Computed values

| compound | space group | system | method | remark | result | measured |
|---|---|---|---|---|---|---|
| Cr₂Te₂Se | R3̄m | - | r2SCAN+rVV10 | - | energy above hull 52 meV/atom; cohesive energy 3.57 eV/atom; density 6.13 g/cm³; formation energy with spin-orbit coupling -0.525 eV/atom | - |
| ilmenite-type ZnTiO3 | R-3 | O vacancy, in the growth that favours it most | r2SCAN with HSE06 band edges | further charges may be stable | formation energy with Fermi level in mid gap 0.29 eV | - |
| CrTaO₄ | P2/c | - | r2SCAN+U | - | formation energy -2.88 eV per atom | - |
| Rb3V2Br9 | P63/mmc | (10-11) surface, ending in Br over Rb | r2SCAN+U+rVV10 | - | outer atoms move out from slab middle (Br) -0.03 Å | - |
| LaNiRu | Imma | - | r²SCAN | - | magnetisation 0.034 T; spin polarisation at Fermi level -13 % | - |
| Li7N2H | R-3m | - | r²SCAN | - | mean Bader charge (Li) 0.85 e; mean Bader charge (N) -2.51 e; mean Bader charge (H) -0.93 e | - |
| RbAlAs₂O₇ | P1̄ | holes in the valence band | r2SCAN + spin-orbit coupling | The holes are so heavy that they may hop rather than move in bands, which the calculation assumes | Seebeck coefficient at 600 K (doping 1e+18 per cm³) 765 μV/K; Seebeck coefficient at 600 K (doping 1e+19 per cm³) 567 μV/K; Seebeck coefficient at 600 K (doping 1e+20 per cm³) 368 μV/K; Seebeck coefficient at 600 K (doping 1e+21 per cm³) 166 μV/K | - |
| CsAuSiSe₃ | C2/m | - | r2SCAN+rVV10 | - | mean Bader basin volume (Cs) 39.7 Å³; mean Bader basin volume (Au) 31.8 Å³; mean Bader basin volume (Si) 8.3 Å³; mean Bader basin volume (Se) 35.5 Å³ | - |
| SrAgAs | P63/mmc | electrons | r2SCAN + spin-orbit coupling | The undoped crystal's own electrons and holes change the coefficient by 10 μV/K or more up to 10¹⁸ per cm³ at 600 K and up to 10¹⁹ at 900 K, and the second set's often at heavier doping and lower temperature too. Those values hang on the gap, and on giving electrons and holes the same relaxation time. r2SCAN usually makes a gap too narrow. HSE06 gives these bands a gap of 0.32 eV | Seebeck coefficient at 900 K (doping 1e+18 per cm³) -60 μV/K; Seebeck coefficient at 900 K (doping 1e+19 per cm³) -148 μV/K; Seebeck coefficient at 900 K (doping 1e+20 per cm³) -178 μV/K | - |
| NiCO3 | R-3c | (01-18) surface, ending in O over NiCO | r2SCAN+U | - | surface energy 0.93 J/m² | - |
| TaRhNi2 | P4/mmm | - | r2SCAN+rVV10+SOC | - | density of states within about 0.2 eV of the Fermi level 0.268 states/eV per atom; mean Fermi velocity 2.726 10⁵ m/s | - |
| CsU(AsO₄)₂ | P3̄m1 | - | r2SCAN+U | - | volume 20.5 Å³ per atom | - |
| orthorhombic Sb₂S₃(100)/cubic FeSi(110) | - | - | r2SCAN+rVV10 with HSE06 band edges | - | valence offset (film less substrate) -0.70 eV; conduction offset (film less substrate) -0.37 eV | - |
| pyrite FeS₂(111) surface | - | terminated by 3 S over S, from the bulk band edges | r²SCAN | - | surface ionization energy 6.55 eV | - |
| TaFeRhPt | Pmmm | - | r²SCAN | - | absorption of a small sphere in water (400 to 700 nm) 7.5 μm²/μm³; absorption of a small sphere in water (700 to 1350 nm) 2.5 μm²/μm³ | - |
| In(NO₃)₃ | Cc | holes in the valence band | HSE06 + spin-orbit coupling | The holes are so heavy that they may hop rather than move in bands, which the calculation assumes | Seebeck coefficient at 900 K (doping 1e+18 per cm³) 775 μV/K; Seebeck coefficient at 900 K (doping 1e+19 per cm³) 576 μV/K; Seebeck coefficient at 900 K (doping 1e+20 per cm³) 377 μV/K; Seebeck coefficient at 900 K (doping 1e+21 per cm³) 174 μV/K | - |
| KOs2O6 | P-1 | - | r²SCAN | metallic, and in good metals electrons carry most of the heat | bulk over shear modulus 1.72; longitudinal sound speed 4.87 km/s; transverse sound speed 2.79 km/s; mean sound speed 3.09 km/s; Debye temperature 398 K; minimum lattice thermal conductivity 1.1 W/(m K) | KOs2O6 (β-pyrochlore, Fd-3m): Debye temperature = 280 K |
| Ba₄AuIn | C2/c | - | r²SCAN | - | states at the Fermi level 0.91 per eV per atom | - |
| HfZrSnS₆ | - | Ti_{Sn} in a sheet, 1 in every 4 substituted | r²SCAN | - | ionization energy 6.89 eV | - |
| PbAc₂Br₈ | C2/m | - | r2SCAN shifted to the HSE06 gap + spin-orbit coupling | - | refractive index at long wavelengths 2.04; electronic permittivity 4.15; refractive index at 589 nm 2.11; birefringence at long wavelengths 0.129; birefringence at 589 nm 0.152; Abbe number 18 | - |
| BaNbF7 | P21/m | - | r²SCAN | - | hole Frohlich coupling 14.4; mean longitudinal polar phonon 39 meV | - |
| Zr4ReZn3 | P4/mmm | - | r²SCAN | - | interband ε2 (0.5 eV) 44; interband ε2 (0.75 eV) 30; interband ε2 (1 eV) 29; interband ε2 (1.25 eV) 24; interband ε2 (1.5 eV) 20; interband ε2 (2 eV) 23 | - |
| 1T-PtS₂ | - | Co_{Pt}, 16.7% Co substitution | TASK | doubtful | net spin moment of the cell 0.115 μB; largest spin moment on one atom 0.009 μB | - |
| film of bcc Mo(110) on delafossite PtCoO₂(011̄2) | - | - | r2SCAN+rVV10 | - | work of separation 3.86 J/m²; shortest distance across 2.00 Å; contact potential -0.315 eV | - |
| HfZrO₄ | Pc | La_{Zr}, ordered arrangement of the alloy atoms | r²SCAN | the host may rearrange around La_Zr(+1); the host may rearrange around La_Zr(+2) | transition level above valence band (+2/+1) -0.13 eV | - |
| sapphire (Al₂O₃) | - | Si_{Al}-Zr_{Al} associate | r²SCAN | - | transition level above valence band (+2/0) 4.62 eV; transition level above valence band (0/-2) 6.63 eV | - |
| Y₂NiIn₂Sn₄ | Cmmm | - | r²SCAN | - | mean Bader charge (Y) 1.54 e; mean Bader charge (Ni) -0.54 e; mean Bader charge (In) 0.01 e; mean Bader charge (Sn) -0.64 e | - |
| Ge₂SeS | Pmc2₁ | interchange of one S atom and one Se atom, charge: 0 | r2SCAN+rVV10 | - | energy to exchange two nearby atoms -0.02 eV | - |
| Ni₂Pt₃Ag | P3̄m1 | - | r²SCAN | - | formation energy -0.09 eV per atom | - |
| CaHfS3 | Pnma | interstitial Hf | r2SCAN with HSE06 band edges | further charges may be stable | zero phonon line (hole capture at charge +3) 1.57 eV; relaxation energy (hole capture at charge +3) 0.50 eV; mean phonon energy (hole capture at charge +3) 30 meV; lower bound on the Huang Rhys factor (hole capture at charge +3) 16.8; classical barrier to nonradiative capture (hole capture at charge +3) 0.57 eV; emission peak if radiative (hole capture at charge +3) 1.07 eV | - |
| TiCoGe | P31m | Ru substituting for Ge (next to 3 Co and 6 Ti), 1 in 9 | HSE | doubtful: it includes the strain energy of another functional's geometry | substitution energy 1.40 eV | - |
| Ca₈N₄Se | F4̄3m | - | r²SCAN | - | electron Frohlich coupling 1.33; electron polaron binding 60 meV; hole Frohlich coupling 2.11; hole polaron binding 97 meV | - |